Calculated properties

1. CaOsPtSi₂ in I4̄m2: PBEsol E_form -0.80 eV per atom
2. Ta₄WC₅ in R3̄m: r2SCAN CIE 1976 lightness 83, color coordinate a* -2, CIELAB b* 23, C* value in CIELAB color space 23
3. a-As₂₂Se₄₉S₂₉: r2SCAN+rVV10 (remark: a learned potential made the glass; this method failed its lab check; its conductivities tend to be low) thermal conductivity at room temperature from Allen-Feldman theory 0.134 W/mK, thermal diffusivity D at room temperature 0.101 mm²/s
4. CaTi₂O₄ in Pnma: r2SCAN+U me* along a 2.0 m_e, electron mass parallel to the b-axis 3.5 m_e, me* along c 8.0 m_e
5. TaTi3Al8 in Cm: rMS-RPBEl electronic DOS in a window of about ±0.4 eV centered on the Fermi energy 0.418 states/eV per atom
6. sodalite-type Sr₄Al₆O₁₂S: r2SCAN max. longitudinal piezo coefficient e 0.75 C m⁻², maximum longitudinal piezoelectric coefficient d33* 9.7 pC/N, maximum shear piezoelectric response d_shear 16.8 pC/N, absolute value of the hydrostatic piezoelectric charge coefficient 0.0 pC/N, maximum g33 over all directions 104 mV m/N, maximum thickness-mode electromechanical coupling coefficient k_t² 4.7 %
7. Ag₂HgSiSeS₃ in Cm, holes: r2SCAN + spin-orbit coupling (remark: The undoped crystal's own electrons and holes change the coefficient by 10 μV/K or more up to 10¹⁸ per cm³ at 600 K and up to 10¹⁹ at 900 K, and the second set's often at heavier doping and lower temperature too. Those values, of which some even have their sign reversed, hang on the gap, and on giving electrons and holes the same relaxation time. r2SCAN usually makes a gap too narrow. HSE06 gives these bands a gap of 1.33 eV) max. power factor/τ (T = 300 K) 10 ×10¹⁰ W/(m K² s), max. power factor/τ (T = 600 K) 22 ×10¹⁰ W/(m K² s), max. power factor/τ (T = 900 K) 34 ×10¹⁰ W/(m K² s)
8. Pb5O4(SO4) in P21/c, interstitial Pb: r2SCAN with HSE06 band edges (remark: further charges may be stable) transition level (2+/0) above Ev 2.41 eV, transition level (2+/0) below Ec 1.04 eV
9. ZrSnO₄ in C2/c: r2SCAN shear modulus μ 88.9 GPa, elastic modulus 233 GPa, Poisson ratio 0.31, mass per unit volume 6.61 g/cm3, bulk modulus −V(∂P/∂V) 199 GPa, Ranganathan–Ostoja-Starzewski anisotropy index 0.69
10. Ga₂SSe₂ in P3̄m1: r2SCAN+rVV10 (remark: doubtful: the gap is so narrow that the bands may be crossed or inverted) theoretical lowest direct band-gap energy E_dir 0.617 eV
11. Ga₂O₃ (100) (C2/m) with a Ga₂AsP (100) (P4̄m2) [zincblende (110)] overlayer: r2SCAN+rVV10 work of separation per unit area 0.621 J/m², minimum atom–atom distance between film and substrate 2.00 Å, interface dipole potential 0.325 eV
12. V₂WCr₆ in R3̄: r2SCAN V-site Vzz 0.93 ×10²¹ V/m², asymmetry parameter of the electric field gradient at V 0.00, modulus of the vanadium nuclear quadrupole coupling e²Qq/h 1.17 MHz, V NQR frequency ν_NQR (highest line) 0.251 MHz, W-site Vzz 7.38 ×10²¹ V/m², asymmetry parameter of the electric field gradient at W 0.00
13. (100) Dion–Jacobson RbNdTa₂O₇ surface in P4/mmm, terminated by RbNdO₂ over Ta₂O₅, from the bulk band edges: r2SCAN (remark: 4f levels left out) surface electron affinity 2.02 eV
14. TaPt₂ deposited on CdTe (001): r2SCAN with HSE06 band edges (remark: this method failed its lab check) n-SBH 0.29 eV, p-SBH 0.95 eV
15. Cu₃O₄ in P2₁/c: r2SCAN+U highest magnetic moment on any atom 0.63 μ_B, magnetization 0.00 T, min(E_non-FM) − EFM -17 meV per magnetic atom
16. CaTlSCl, sheet, two layers, parallel, Tl over Cl: HSE06 theoretical lowest direct band-gap energy E_dir 1.911 eV
17. Na2Ba2UO2S4 in P-1, Na vacancy, in the growth that favours it most: r2SCAN with HSE06 band edges (remark: further charges may be stable) formation energy ΔEf with the Fermi level at the center of the bandgap 0.70 eV
18. La₃WO₇ in P2₁/m: r2SCAN+U (remark: without LO-TO splitting) highest optical phonon frequency at Γ 806 cm-1
19. Na₃HF₂ in Immm: RS-DDH theoretical lowest direct band-gap energy E_dir 9.284 eV
20. Cu₃AuIn in Imma: r2SCAN plasma frequency 7.05 eV, √⟨v_F²⟩ 10.2 ×10⁵ m/s, product of resistivity and mean free path 10.6 ×10⁻¹⁶ Ω m², ωp,min 6.49 eV, largest principal plasma frequency 7.37 eV, ρλ product along the best axis 9.76 ×10⁻¹⁶ Ω m²
21. Zr2MnIr in P4/mmm: r2SCAN mass per unit volume 9.83 g/cm3
22. Bi₃In₅S₁₂ in C2/m: r2SCAN E_hull 10 meV/atom, cohesive energy per atom 3.35 eV per atom, mass per unit volume 5.60 g/cm3, ΔEf with SOC -0.587 eV per atom
23. Sr₃Sc₄O₉ in R3: G0W0@r2SCAN p-type Fermi surface complexity factor Nv*K* from G0W0 0.9, G0W0 hole effective mass along the lightest direction 4.67 m_e, hole mass mh at the G_0W_0 level (max. over directions) 13.31 m_e, assured G₀W₀ valence-band complexity factor 0.9, assured hole density-of-states effective mass (G0W0) 3.92 m_e
24. LiCeP4O12 in C2/c: r2SCAN+U shear modulus μ 33.3 GPa, elastic modulus 83.4 GPa, Poisson ratio 0.25, mass per unit volume 3.30 g/cm3, bulk modulus −V(∂P/∂V) 54.5 GPa, Ranganathan–Ostoja-Starzewski anisotropy index 0.62
25. La2CrO5 in Pnma: r2SCAN+U E_hull 41 meV/atom, mass per unit volume 5.63 g/cm3
26. MnPt₇ in R3̄m: r2SCAN K0 250 GPa
27. beta-Ga2Se3 in Cc, electrons: HSE06 + spin-orbit coupling Seebeck coefficient α for a doping density of 1e+18/cm³ at 600 K -375 μV/K, Seebeck coefficient α for a doping density of 1e+19/cm³ at 600 K -193 μV/K, Seebeck coefficient α for a doping density of 1e+20/cm³ at 600 K -107 μV/K
28. TiSn₃S₅Se₃ in P3m1: r2SCAN+rVV10 K0 35 GPa
29. 4H-silicon carbide, P_C-Si_C: r2SCAN E_bind (P_C[+] + Si_C[+] → (P_C–Si_C)[2+], positive means attraction) -0.24 eV, E_bind (P_C[+] + Si_C[0] → (P_C–Si_C)[+], positive means attraction) 0.00 eV
30. rhombohedral calcium uranate: r2SCAN high-frequency dielectric constant 5.63, ionic part of the relative permittivity 12.4, index of refraction 2.37, Δn 0.307, below-bandgap Fresnel reflectance 0.166, clamped-ion polarisability 11.1 Å³ per formula unit
31. Ta₃Mo, (001)-oriented slab, about 11 Å thick ({332} on the underlying cubic axes), with Hf for the outermost Ta: HISS work function φ 3.52 eV
32. CaMgAsI in R3̄m: r2SCAN+rVV10 I-site Vzz 2.24 ×10²¹ V/m², asymmetry parameter of the electric field gradient at I 0.00, modulus of the iodine nuclear quadrupole coupling e²Qq/h 37.2 MHz, I NQR frequency ν_NQR (highest line) 11.2 MHz